Computed values

rhombohedral Y₂Fe₁₄Co₃ (R-3m, #166) / r²SCAN / volume of the unit cell (hexagonal axes, 57 atoms) 775.2 Å³
rhombohedral Cd₄HgSSe₄ (R3m, #160) / Stillinger-Weber (force field) / unit-cell volume (hexagonal axes) 815.5 Å³ / number of formula units Z 3
orthorhombic La₃Bi₂Se (Immm, #71) / r²SCAN / conventional cell volume (12 atoms) 409.6 Å³
MoPt2-type WPt₂ / r²SCAN / conventional cell volume 91.02 Å³ / number of formula units Z 2
orthorhombic CdCoPu₂O₈ (Cmmm, #65) / r2SCAN+U / unit-cell volume (Z = 2) 312.0 Å³ / volume per atom 13.00 Å³
tetragonal YTi₂S₄I (P4/mmm, #123) / PBEsol / conventional cell volume (8 atoms) 196.2 Å³
Y2Co2Zn (C2/c) / r²SCAN / conventional cell volume (20 atoms) 372.4 Å³
hexagonal Hf₃Ti₂Sn₃ (P6₃/mcm, #193) / r²SCAN / unit cell volume (16 atoms) 326.2 Å³
Hf3Ti3Ir2 (R32) / r²SCAN / volume of the unit cell (hexagonal axes) 418.3 Å³ / number of formula units Z 3
TeO3 (Pnnm) / optB88-vdW / volume of the conventional unit cell 204.3 Å³ / number of atoms in the cell 16
tetragonal Sr₃Sc₂O₅Cl₂ (I4/mmm, #139) / HSE06 / volume of the conventional unit cell 400.1 Å³ / number of atoms in the cell 24
Li2FeCrO4 (P2/c) / r2SCAN+U / unit-cell volume (Z = 2) 139.2 Å³
antifluorite Li2S (Fm-3m) / r²SCAN / conventional cell volume 184.3 Å³ / number of formula units Z 4 / volume per atom 15.36 Å³
orthorhombic SrLaCuFeO₅ (Pmmm, #47) / r2SCAN+U / unit cell volume 115.2 Å³ / number of formula units Z 1
tetragonal Co₈Al (I4/mmm, #139) / r²SCAN / cell volume V (Z = 2) 199.4 Å³ / volume per atom 11.08 Å³
tetragonal AgInAl₃ (I4mm, #107) / PET-MAD-S 1.6 (machine-learned potential) / unit cell volume (10 atoms) 195.8 Å³